Within r²SCAN+U, monoclinic PbFeGe3O7(OH)2·H2O (P21/m, #11) (at a temperature of 300 K) is found to have a lattice thermal conductivity of 2.2 W m⁻¹ K⁻¹, an isotopically pure κ_ph of 2.2 W m⁻¹ K⁻¹, a lattice thermal conductivity including grain-boundary scattering (100 nm grains) of 1.8 W m⁻¹ K⁻¹, a lattice thermal diffusivity of 0.88 mm²/s and a volumetric specific heat at constant volume of 2.53 MJ/(m³ K).

rhombohedral Ni4Be3Si (R-3m, #166) was studied in DFT-r2SCAN, where its bare intraband plasma frequency ħω_p equals 5.96 eV, its smallest principal Drude plasma energy ħω_p equals 5.55 eV, its lowest plasmon energy equals 21.77 eV, its plasmonic quality factor −ε_1/ε_2 at 633 nm equals 0.47, its solar absorptance α_s (opaque) equals 33 % and its visible light transmittance of a 10 nm film equals 38 %.

orthorhombic ZnPdPt2O6 (Cmmm, #65) was studied in DFT-r2SCAN, where its VB1–VB2 splitting equals 0.95 eV.

Within r²SCAN+rVV10, orthorhombic YbBr2 (Pbca, #61) is found to have a 5d orbital population per Yb atom (occupied states) of 1.0, a centre of gravity of the occupied Yb 5d states with respect to the top of the valence band of -5.69 eV, a 4f orbital population per Yb atom (occupied states) of 14, a centre of gravity of the occupied Yb 4f states with respect to the top of the valence band of -0.07 eV, a 4p orbital population per Br atom (occupied states) of 5.3 and a centre of gravity of the occupied Br 4p states with respect to the top of the valence band of -5.35 eV.